Computed values

r2SCAN+rVV10 predicts that ThOBr (P4/nmm, #129) has a largest site-resolved magnetic moment of 0.24 Bohr magnetons, a magnetization of 0.14 T, a modulus of the electron spin polarization P(EF) of 61 % and a magnetic energy difference ΔE = E_other − EFM (lowest-energy other order) of 6 meV per magnetic atom.

r²SCAN gives Ti2GaGe (P21/m) a Vzz(Ga) of -3.73 ×10²¹ V/m², a Ga-site field-gradient asymmetry parameter of 0.30, a magnitude of e²qQ/h at the Ga site of 15.4 MHz, a max. NQR freq. (Ga) of 7.82 MHz, a Vzz(Ge) of -3.33 ×10²¹ V/m² and a Ge-site field-gradient asymmetry parameter of 0.71.

r2SCAN+rVV10 predicts that SiB₂O₅ (P2₁, #4) has a barrier height for layer gliding of 12.12 meV Å⁻² and an energy barrier for interlayer sliding at the more resistant gap if two exist of 12.12 meV Å⁻².

r2SCAN+rVV10 predicts that CeAgTeSe (R-3m, #166) has an occupied Te 5s band center relative to the valence band maximum of -11.65 eV, a Te 5p electron count per atom (filled states) of 4.7, an occupied Te 5p band center relative to the valence band maximum of -3.10 eV, a Se 4p electron count per atom (filled states) of 4.5 and an occupied Se 4p band center relative to the valence band maximum of -2.87 eV.

r²SCAN gives indium monoselenide (I4/mmm, #139) a 5s-projected local density of states at the Fermi level per eV per indium atom of 0.029, a 5p-projected local density of states at the Fermi level per eV per indium atom of 0.008 and a 4p-projected local density of states at the Fermi level per eV per selenium atom of 0.040.

r2SCAN with HSE06 band edges gives a Nb_Si center in BeSiAsP (I2₁2₁2₁, #24) a zero-phonon line for electron capture in charge state +1 of 0.98 eV, a structural relaxation energy after a defect of charge +1 captures an electron of 0.09 eV, an Eem (radiative e⁻ capture, initial charge +1) of 0.89 eV and a free-to-bound emission linewidth at 300 K (electron capture in charge state +1) of 0.16 eV.

MS-PBEl gives Sc₂Ni₂Zn (Immm, #71) a density of states N(E) averaged over approximately EF ± 0.2 eV of 0.605 states/eV per atom.

PET-OMAD-S (machine-learned potential) gives In4AlGaAs2Sb4 (C222) a formation enthalpy of 0.00 eV per atom.

HISS gives a (110) film of NbRh2Al (about 8 Å thick, with Cd for the outermost Al) (remark: doubtful) a density of states N(E) averaged over approximately EF ± 0.2 eV of 0.486 states/eV per atom.

r²SCAN predicts that Nb6VGa (Pm-3) has a Bader partial charge averaged over Nb sites of 0.15 e, a Bader partial charge averaged over V sites of 0.14 e and a Bader partial charge averaged over Ga sites of -1.02 e.

r2SCAN+rVV10 gives Ba₂PdZn (R3m, #160) a cell volume per atom of 37.1 Å^3/atom.

r2SCAN+rVV10 with HSE06 band edges gives PdCu₃(110) on In₂O₃(110) (remark: this method failed a lab check: a barrier's change between two metals on one substrate) an electron Schottky barrier of 0.00 eV and a hole Schottky barrier of 2.60 eV.

HSE gives Pr on Cd's site in Cs2CdSn3Se8 (P212121) (remark: further charges may be stable; 4f levels left out) a (+1/-1) defect level above the top of the valence band of 1.87 eV and a (+1/-1) defect level below the bottom of the conduction band of 0.14 eV.

r²SCAN predicts that Ti₃S₄ (P6₃/m, #176) has a shear modulus μ of 55.1 GPa, a Young modulus of 134 GPa, a Poisson's coefficient ν of 0.22, a crystal density of 3.40 g/cc, a B of 78.9 GPa and a universal elastic anisotropy index of 0.18. Experimentally, Ti3S4 (R-3m) has a density of 3.82 g/cm³ (X-ray density, X-ray powder diffraction).

r²SCAN predicts that Sr₂Fe₂OSe₂F₂ (I4/mmm, #139) has a B/G of 1.83, a longitudinal wave velocity of 4.89 km/s, a transverse acoustic velocity of 2.75 km/s, an average sound velocity of 3.06 km/s, a Debye temperature θD of 352 K and a lower limit of lattice thermal conductivity of 0.86 W/(m K).

r²SCAN predicts that SrCa4O5 (C2/m) (at 300 K) has a κL along a in a single 100 nm grain of 4.9 W/(m K), a lattice contribution to the thermal conductivity along b within one grain of size 100 nm of 6.8 W/(m K) and a lattice contribution to the thermal conductivity along c within one grain of size 100 nm of 4.2 W/(m K).

r²SCAN gives GaTiSbO₆ (P4₂nm, #102) a Sb 5s electron count per atom (filled states) of 0.7, an occupied Sb 5s band center relative to the valence band maximum of -8.36 eV, a Sb 5p electron count per atom (filled states) of 1.0, an occupied Sb 5p band center relative to the valence band maximum of -5.00 eV, an O 2p electron count per atom (filled states) of 5.0 and an occupied O 2p band center relative to the valence band maximum of -2.81 eV.

GGA-PBEsol gives zinc tin antimonide (I-42d, #122) (+2.4% strain along [110], no Poisson relaxation) an E_strain of 4.496 meV atom⁻¹ and a stress along the uniaxial loading direction (positive for tension) of 1.894 GPa.

MEAM (force field) predicts that CoPd₅ (R32, #155) (at p = 3 GPa) has a cell volume per atom of 13.8 Å^3/atom.

r²SCAN gives dibarium trisilicate (P2₁/c, #14) a Ba 5p electron count per atom (filled states) of 5.9, an occupied Ba 5p band center relative to the valence band maximum of -10.02 eV, a Si 3p electron count per atom (filled states) of 0.9, an occupied Si 3p band center relative to the valence band maximum of -4.39 eV, an O 2p electron count per atom (filled states) of 5.2 and an occupied O 2p band center relative to the valence band maximum of -2.42 eV.

r²SCAN predicts that zinc metagermanate (Amm2, #38) (remark: signs depend on the cell's orientation) has a piezoelectric stress constant (e15) of -0.14 C m⁻², a piezoelectric stress constant (e24) of 0.07 C m⁻², a piezoelectric stress constant (e31) of 0.16 C m⁻², a piezoelectric stress constant (e32) of 0.36 C m⁻² and a piezoelectric stress constant (e33) of 0.31 C m⁻².

r²SCAN gives KLiCu₂Te₂ (C2/m, #12) a mean atoms-in-molecules (AIM) basin volume for K of 23.2 Å3, a mean atoms-in-molecules (AIM) basin volume for Li of 3.9 Å3, a mean atoms-in-molecules (AIM) basin volume for Cu of 14.6 Å3 and a mean atoms-in-molecules (AIM) basin volume for Te of 45.1 Å3.

r2SCAN+rVV10 gives 4H-SnS2 (P63mc) a shear modulus μ of 23.0 GPa, a Young modulus of 56.8 GPa, a Poisson's coefficient ν of 0.23, a crystal density of 4.38 g/cc, a B of 25.1 GPa and a universal elastic anisotropy index of 5.1. In experiments on SnS2 (berndtite, P-3m1), the bulk modulus is 29 GPa (single crystal, linear P-V fit to 5 GPa, static compression). In experiments on SnS2 (α), the density is 4.5 g/cm³.

r²SCAN gives Mo₂NiPt (Pmm2, #25) a formation enthalpy of -0.15 eV per atom.